Calculated properties

## orthorhombic SbO₅As in P2₁2₁2₁, vacancy on the Sb sublattice (V_{Sb})
r²SCAN with HSE06 band edges results
unpaired-spin count for q = -3: 0.00